Within r²SCAN+U, Fe₂LaO₆Pb in #44 is found to have a Fe magnetic moment of 3.77 μ_B.
Within DFT (r2SCAN), InMn₂Pd₄Sb in #166 is found to have a Mn magnetic moment of 4.22 μ_B and an In magnetic moment of -0.03 μ_B.
Within r²SCAN+U+rVV10, Br₆CrRh in #5 is found to have a Cr magnetic moment of 2.89 μ_B.
Within r²SCAN+rVV10, CsHgNpTe₃ in #63 is found to have a Np magnetic moment of 3.86 μ_B.
AmClCu₆O₈ in #225 was studied in DFT (r2SCAN), where its Am magnetic moment equals 4.66 μ_B.
La₃O₈PuRb₃ in #166 was studied in r²SCAN+U, where its Pu magnetic moment equals 3.57 μ_B.
Within r²SCAN+rVV10, AgAm₂Cl₈ in #12 is found to have an Ag magnetic moment of -0.31 μ_B and an Am magnetic moment of 5.73 μ_B.
C26H28CoN2O10 in P-1 was studied in r²SCAN+rVV10, where its N magnetic moment equals 0.03 μ_B and its Co magnetic moment equals 2.61 μ_B.
Within DFT (r2SCAN), CaMg₆Y₂ in #191 is found to have an Y magnetic moment of 0.13 μ_B.
Within DFT (r2SCAN), Co₄ScTi₃ in #123 is found to have a Sc magnetic moment of -0.24 μ_B and a Co magnetic moment of 1.37 μ_B.
InSc₄ in #87 was studied in DFT (r2SCAN), where its Sc magnetic moment equals 0.43 μ_B and its In magnetic moment equals -0.04 μ_B.
Within r²SCAN+U+rVV10, Cl₆CoCr in #5 is found to have a Co magnetic moment of 0.06 μ_B and a Cr magnetic moment of 2.71 μ_B.
AsEuNa₃Sb₂Sr₂ in #38 was studied in r²SCAN+rVV10, where its Eu magnetic moment equals 6.91 μ_B.
MgCrF5 in P21/c was studied in r²SCAN+U, where its Cr magnetic moment equals 2.36 μ_B.
Ni₄RhSc in #216 was studied in DFT (r2SCAN), where its Sc magnetic moment equals -0.13 μ_B, its Ni magnetic moment equals 0.63 μ_B and its Rh magnetic moment equals 0.61 μ_B.
EuGe2VO7 in C2 was studied in r²SCAN+U, where its Eu magnetic moment equals 6.19 μ_B and its V magnetic moment equals 1.31 μ_B.